DFT results

Compound  Symmetry  System  Method  Remark  Energy of formation [eV/atom]  experimental value
MgYAg2  Fm-3m  -  HSE  doubtful: it includes the strain energy of another functional's geometry  -0.30  -
Pb2CdSn3S6  C2/m  -  DFT-LDA  doubtful: it includes the strain energy of another functional's geometry  -0.55  -
Al1 C6 Ga7  Pm  -  PBEsol+D3(BJ)  doubtful: it includes the strain energy of another functional's geometry  0.44  -
Ca1 Eu2 Zn1  P4/mmm  -  r²SCAN+rVV10  -  -0.15  -
Cs2WSe4  Pnma  -  r²SCAN+rVV10  -  -1.04  -
Tl2BaCeF8  Pmmm  -  r²SCAN  -  -3.36  -
I1 Np1 Te1  Pmmn  -  r²SCAN+rVV10  -  -1.34  -
Ba2 Bi3 Ca2  C2/m  -  r²SCAN+rVV10  -  -1.09  -
Co2Mn0.25Ti0.75Sn  Fm-3m  chemically disordered alloy  r²SCAN  -  -0.31  -
Pt1 Ru1 Sc2  P4/mmm  -  r²SCAN  -  -1.04  -
Ba1 O4 Sr1  C2/m  -  GGA-PBEsol  -  -1.97  -
CdCl2-type CoCl2  R-3m  -  revTPSS  it relaxed far from the starting structure  -0.66  formation enthalpy -312.5 kJ/mol (hexagonal, 298 K)
MgBe3Te4  I-42m  -  r²SCAN+rVV10  -  -0.55  -
Mo1 Se3 Te1 W1  P3m1  -  optB88-vdW  doubtful: it includes the strain energy of another functional's geometry  -0.47  -
Lu1 Sb1 Te1 Y1  C2/m  -  r²SCAN+D3(BJ)-ATM  -  -1.43  -
β-NbNO  -  -  DFT-LDA  -  -2.20  -